Crystal  Space group  Functional  Resistivity at 300 K of a square wire 8 nm wide in r2SCAN [μΩ cm]
CuCa4  C2/m, no. 12  r²SCAN  26.9
RuIr2  Immm  r²SCAN  10.6